Computed values

Task: estimate the DFT-r2SCAN result for orthorhombic U3CaP4 in Cmmm.
Answer: imaginary dielectric function ε2 (interband only) at 0.5 eV 24, imaginary dielectric function ε2 (interband only) at 0.75 eV 17, imaginary dielectric function ε2 (interband only) at 1 eV 9.8, imaginary dielectric function ε2 (interband only) at 1.25 eV 8.3, imaginary dielectric function ε2 (interband only) at 1.5 eV 8.5 and imaginary dielectric function ε2 (interband only) at 2 eV 7.7